DFT-PBEsol run on rhombohedral Be2Mg3Se2Te3 in R3m, no. 160 finished: unit cell volume (hexagonal axes, Z = 3) = 779.1 Å³, volume per atom = 25.97 Å³
rigid-ion Morse (force field) run on 2H-CuAlO2 in P63/mmc finished: unit cell volume (Z = 2) = 78.72 Å³
DFT-PBE run on TiSi2-type TiGe2 finished: unit cell volume (Z = 8) = 387.8 Å³
PET-MAD-S 1.6 (machine-learned potential) run on orthorhombic SrAgZn2Sn in Imm2, no. 44 finished: unit cell volume = 226.9 Å³, number of atoms in the cell = 10